Computed values

ZrHfB3 (space group Cmcm, #63)
functional: r2SCAN
unscreened plasma energy of free electrons: 4.10 eV
least unscreened plasma energy over polarisations: 3.60 eV
lowest plasmon: 21.08 eV
sunlight absorbed by an opaque piece: 49 %
daylight through a 10 nm film: 25 %
width of hyperbolic range: 0.00 eV

CoFeYSi2 (space group I-4m2, #119)
functional: r2SCAN
unscreened plasma energy of free electrons: 4.12 eV
least unscreened plasma energy over polarisations: 3.70 eV
lowest plasmon: 18.07 eV
plasmonic quality −ε1/ε2 at 633 nm: 0.07
sunlight absorbed by an opaque piece: 50 %
daylight through a 10 nm film: 40 %

Sc6CS5 (space group C2/m, #12)
functional: r2SCAN
unscreened plasma energy of free electrons: 4.00 eV
least unscreened plasma energy over polarisations: 3.83 eV
lowest plasmon: 11.87 eV
plasmonic quality −ε1/ε2 at 633 nm: 0.26
sunlight absorbed by an opaque piece: 52 %
daylight through a 10 nm film: 75 %

IrCa2Si2 (space group P4/mbm, #127)
functional: r2SCAN
unscreened plasma energy of free electrons: 3.02 eV
least unscreened plasma energy over polarisations: 2.01 eV
lowest plasmon: 15.05 eV
sunlight absorbed by an opaque piece: 56 %
daylight through a 10 nm film: 33 %
width of hyperbolic range: 0.00 eV